* KNi20N4 (P4/mmm, No. 123): DFT-r2SCAN (remark: the magnetic order is undecided) total spin moment 8.52 μB/formula unit
* ReMnAl2Pb2 (P-4m2, No. 115): rSCAN (remark: another spin order may be lower) total spin moment 2.95 μB/formula unit
* Sr2ZrSnSi2O10 (P-1, No. 2): DFT-r2SCAN total spin moment 0.00 μB/formula unit
* Ti3VCr2N6 (C2/m, No. 12): DFT (LDA) (remark: doubtful; another spin order may be lower) total spin moment 2.26 μB/formula unit
* Pt2TlSb (P-6m2, No. 187): DFT-r2SCAN total spin moment 0.00 μB/formula unit
* LaCo2As2 (I4/mmm, No. 139): DFT-HSE06 total spin moment 2.31 μB/formula unit
* Mo2IrB2 (P4/mbm, No. 127): DFT-PBE total spin moment 0.00 μB/formula unit
* R-MnO2: DFT-r2SCAN (remark: not the ground state) total spin moment 3.0 μB/formula unit
* Mg2WSe4 (C2/m, No. 12): r²SCAN+rVV10 total spin moment 0.00 μB/formula unit
* Li3BeZn2As3 (P3m1, No. 156): DFT-r2SCAN total spin moment 0.00 μB/formula unit
* LaPt2B (P6222, No. 180): DFT-PBE total spin moment 0.00 μB/formula unit
* Sc6Co3RuNi2 (I4mm, No. 107): DFT (LDA) total spin moment 0.13 μB/formula unit
* Er7P2Se6 (Fm-3m, No. 225): DFT-r2SCAN (remark: 4f moments left out) total spin moment 0.00 μB/formula unit
* VNiPd4 (C2/m, No. 12): DFT-r2SCAN total spin moment 1.03 μB/formula unit
* NiBrI (R3m): PBE+D3(BJ) total spin moment 0.00 μB/formula unit
* Ta3Fe5 (Cmmm, No. 65): LDA (VWN) (remark: another spin order may be lower) total spin moment 2.98 μB/formula unit
* Pt4Si (P4/nmm, No. 129): DFT-r2SCAN total spin moment 0.00 μB/formula unit
* monoclinic CuF2: DFT-PBE (remark: not the ground state) total spin moment 1.00 μB/formula unit
* Sc2NiIr (Fm-3m): DFT-r2SCAN total spin moment 0.00 μB/formula unit
* GaAl4Sb5 (R3m, No. 160): DFT-r2SCAN total spin moment 0.00 μB/formula unit
* SrMgHg2 (Fm-3m, No. 225): DFT-r2SCAN total spin moment 0.00 μB/formula unit
* FeTiO3 (P-1, No. 2): r²SCAN+U total spin moment 0.00 μB/formula unit
* Y3InO (P1, No. 1): r²SCAN+rVV10 total spin moment 0.9 μB/formula unit
* paramontroseite VO2: DFT-HSE06 total spin moment 1.00 μB/formula unit